{"compound": "InSe₃", "space_group": "No. 1", "system": "substitutional O on the Se site, 1a position (0.56, 0.9, 0.86), optimal growth conditions for forming this defect", "method": "r2SCAN+rVV10 with HSE06 band edges", "remark": "further charges may be stable", "defect formation energy at mid-gap [eV]": 1.03}
{"compound": "Cd3ZnO4", "space_group": "Pmn21", "system": "Zn on Cd's site, site 4b at 0.25 0.33 0.5, in the growth that favours it most", "method": "r2SCAN with HSE06 band edges", "remark": "Its formation energy is below zero at every Fermi level, so either the crystal takes up this defect in bulk, or a competing phase that would limit it isn't listed", "defect formation energy at mid-gap [eV]": -0.13}
{"compound": "AgBiSCl₂", "space_group": "No. 63", "system": "substitutional O on the Cl site, defect formation energy minimized over growth conditions", "method": "r2SCAN with HSE06 band edges", "remark": "further charges may be stable", "defect formation energy at mid-gap [eV]": 0.91}
{"compound": "Si2ON2", "space_group": "Cmc21", "system": "Zr on Si's site, in the growth that favours it most", "method": "r2SCAN with HSE06 band edges", "defect formation energy at mid-gap [eV]": 2.50}
{"compound": "Mg₅CdS₆", "space_group": "No. 12", "system": "substitutional N on the S site, Wyckoff site 8j, x = 0.24, y = 0.17, z = 0.25, optimal growth conditions for forming the defect", "method": "r2SCAN with HSE06 band edges", "defect formation energy at mid-gap [eV]": 2.14}
{"compound": "Ba₁₀Bi₇Sb₃O₃₀", "space_group": "No. 2", "system": "substitutional F on the O site, Wyckoff 2i, x = 0.37, y = 0.57, z = 0.12, growth conditions giving the defect its lowest formation energy", "method": "r2SCAN with HSE06 band edges", "remark": "further charges may be stable", "defect formation energy at mid-gap [eV]": 0.94}
{"compound": "Ag2MgSiS4", "space_group": "I-4", "system": "F on S's site, in the growth that favours it most", "method": "r2SCAN with HSE06 band edges", "defect formation energy at mid-gap [eV]": 1.74}
{"compound": "Ga₂AlSb₃", "space_group": "No. 119", "system": "substitutional Mg on the Al site, defect formation energy minimized over growth conditions", "method": "r2SCAN+rVV10 with HSE06 band edges", "defect formation energy at mid-gap [eV]": 0.31}